{"formula": "Rh5Ni4", "sg": "I4/mmm", "xc": "r2SCAN meta-GGA", "cell volume (18 atoms) [Å³]": 227.2, "volume per atom [Å³]": 12.62}
{"formula": "Li4In2PbSn", "sg": "R-3m", "xc": "DFT (PBE)", "cell volume (hexagonal axes, 24 atoms) [Å³]": 492.2, "volume per atom [Å³]": 20.51}
{"formula": "BiSbSeTe2", "sg": "R-3m", "xc": "rev-vdW-DF2", "cell volume (hexagonal axes) [Å³]": 952.5, "number of formula units Z": 6}
{"formula": "SrTi2GeO6", "sg": "P4/mmm", "xc": "PET-OMat-S (machine-learned potential)", "cell volume [Å³]": 120.1, "number of atoms in the cell": 10}
{"formula": "Hf4Se7Te", "sg": "Pm", "xc": "PBE+D3(BJ)", "cell volume [Å³]": 297.9, "number of formula units Z": 1}
{"formula": "Fe5Li3Na2O10", "sg": "P-1", "xc": "r2SCAN+U", "cell volume [Å³]": 785.6, "number of formula units Z": 4, "volume per atom [Å³]": 9.820}
{"formula": "W2Ta", "sg": "Fd-3m", "xc": "DFT-LDA", "cell volume [Å³]": 399.5, "number of atoms in the cell": 24, "volume per atom [Å³]": 16.64}
{"formula": "Ni4TeO8", "sg": "C2/m", "xc": "r2SCAN+U", "cell volume (26 atoms) [Å³]": 285.5}
{"formula": "MnPdPt2Ni4", "sg": "Pmm2", "xc": "DFT (PBE)", "cell volume [Å³]": 104.5, "number of atoms in the cell": 8}
{"formula": "SiC", "sg": "Amm2", "xc": "Tersoff (force field)", "remark": "doubtful: it relaxed to a cell whose proportions differ from the given one's by over 8%", "cell volume [Å³]": 166.6, "number of atoms in the cell": 16}
{"formula": "WZrSe2Te2", "sg": "P3m1", "xc": "optB88-vdW", "cell volume (6 atoms) [Å³]": 158.3, "volume per atom [Å³]": 26.38}
{"formula": "TmHf4Ni5", "sg": "Cmmm", "xc": "r2SCAN meta-GGA", "cell volume (Z = 2) [Å³]": 325.8}
{"formula": "C14H4Se12", "sg": "P2_1", "xc": "PET-OMat-S+D3(BJ) (machine-learned potential)", "cell volume [Å³]": 1033, "number of atoms in the cell": 60, "volume per atom [Å³]": 17.22}
{"formula": "Bi2Sn3Se3Te3", "sg": "C2/m", "xc": "MACE-MPA-0 (machine-learned potential)", "cell volume [Å³]": 696.9, "number of formula units Z": 2}
{"formula": "bismuth titanate", "sg": "Fmm2", "xc": "DFT (PBE)", "cell volume [Å³]": 1040, "number of formula units Z": 4}
{"formula": "Cu3Cr", "sg": "Fm-3m", "xc": "AM05", "remark": "not the ground state", "cell volume (Z = 4) [Å³]": 193.2}
{"formula": "palladium disulfide", "sg": "Pbca", "xc": "DFT-LDA", "cell volume [Å³]": 210.9, "number of formula units Z": 4, "volume per atom [Å³]": 17.58}
{"formula": "Sr5Ta4O15", "sg": "P-3m1", "xc": "r2SCAN meta-GGA", "cell volume [Å³]": 321.9, "number of formula units Z": 1}
{"formula": "HgAsP", "sg": "R3m", "xc": "r2SCAN-L", "cell volume (hexagonal axes, 9 atoms) [Å³]": 238.9}
{"formula": "ordered Pb2SnSTe1.5Se0.5", "sg": "C2", "xc": "AM05", "cell volume (24 atoms) [Å³]": 707.3, "volume per atom [Å³]": 29.47}
{"formula": "CuPd3", "sg": "P6_3/mmc", "xc": "WC", "cell volume [Å³]": 111.8, "number of atoms in the cell": 8, "volume per atom [Å³]": 13.97}
{"formula": "α-NaMnO2", "sg": "C2/m", "xc": "DFT (PBE)", "cell volume (Z = 2) [Å³]": 90.00}
{"formula": "demicheleite-(Cl) (bismuth sulfochloride)", "xc": "SCAN", "cell volume (Z = 4) [Å³]": 316.2}
{"formula": "GaScO3", "sg": "Pnma", "xc": "MACE-MPA-0 (machine-learned potential)", "cell volume (20 atoms) [Å³]": 207.1}